Computed values

Q: What does HSE06 give for the (101) surface of Sr5As2OS in P4/mmm (ending in half a plane of Sr2O over Sr, from the bulk band edges)?
A: The VBM depth below vacuum is 2.46 eV.

Q: What does r2SCAN give for F5KNbORb2 in I4mm, #107?
A: The CBM effective mass is 8.70 m_0.

Task: estimate the r2SCAN result for FO4PTi in C2/c, #15 (at 300 K).
Answer: 50% thermal conductivity accumulation frequency 85 cm⁻¹ and 90% thermal conductivity accumulation frequency 289 cm⁻¹

Task: estimate the evGW0 result for 2H delafossite silver aluminium oxide.
Answer: calculated E_gap 3.16 eV
When AgAlO2 (orthorhombic β, Pna21) is measured, the band gap is 2.95 eV.